HSE06 hybrid DFT gives intermetallic Y<sub>2</sub>ScAl<sub>6</sub> (#191) a lowest optical phonon at the zone centre (negative if imaginary) of 138.2 cm⁻¹.
DFT (PBEsol) predicts that PtGe<sub>2</sub> (platinum germanide) (#225) (keeping the PtSn<sub>2</sub> lattice) has a lowest optical phonon at the zone centre (negative if imaginary) of 76.83 cm⁻¹.
SG4 gives CaLaPTe (R3m) a lowest optical phonon at the zone centre (negative if imaginary) of 97.45 cm⁻¹.
HISS gives intermetallic Zr<sub>2</sub>Al (#140) a lowest optical phonon at the zone centre (negative if imaginary) of 120.5 cm⁻¹.
HSE06 hybrid DFT gives TiMnRhPb (F-43m) a lowest optical phonon at the zone centre (negative if imaginary) of 185.6 cm⁻¹.
DFT-LDA gives berndtite (SnS<sub>2</sub>) (#164) (remark: doubtful: it relaxed to a cell whose proportions differ from the given one's by over 8%) a lowest optical phonon at the zone centre (negative if imaginary) of 208.0 cm⁻¹.
PET-OMat-S (machine-learned potential) gives RbYS<sub>2</sub> (rubidium yttrium sulfide) (#194) a lowest optical phonon at the zone centre (negative if imaginary) of 43.58 cm⁻¹.
DFT (PBEsol) predicts that intermetallic Nb<sub>8</sub>Mo (#139) has a lowest optical phonon at the zone centre (negative if imaginary) of 119.9 cm⁻¹.